Calculated properties

## A-type Lu2O3 (P-3m1)
PET-OMat-S (machine-learned potential) results
volume of the conventional unit cell: 63.31 Å³
number of formula units Z: 1

## yttrium aluminum silicide YAlSi (P63/mmc)
r2SCAN results
cell volume (6 atoms): 120.9 Å³
volume per atom: 20.15 Å³

## Cu4CdZnSn2S8 (P-42m)
r2SCAN results
cell volume V: 328.2 Å³
number of atoms in the cell: 16

## gallium aluminum arsenide GaAl3As4 (P-43m)
HSE06 results
unit cell volume: 183.2 Å³
number of formula units Z: 1

## hafnium molybdenum platinum sulfide HfMoPtS6 (P3m1)
rVV10 results
volume of the conventional unit cell (Z = 1): 182.3 Å³
volume per atom: 20.26 Å³

## gadolinium gold silicide GdAu6Si2 (P4/mmm)
SCAN+rVV10 results
remark: doubtful: it relaxed to a cell whose proportions differ from the given one's by over 8%
cell volume V (Z = 1): 158.7 Å³
volume per atom: 17.63 Å³

## Ba2Cd2SbAs2 (C2/m)
r2SCAN+rVV10 results
conventional cell volume (28 atoms): 848.7 Å³

## GeIn2Te4 (R3m)
rVV10 results
unit cell volume (hexagonal axes, Z = 3): 663.3 Å³